Calculated properties

LiTi2O3(OH)3 (Cm, No. 8)
functional: r2SCAN
unit cell volume: 223.7 Å³
number of formula units Z: 2
volume per atom: 9.320 Å³

Ba3Sr3As2PBr3 (Cm, No. 8)
functional: PET-MAD-S 1.6 (machine-learned potential)
conventional cell volume: 852.2 Å³
number of formula units Z: 2
volume per atom: 35.51 Å³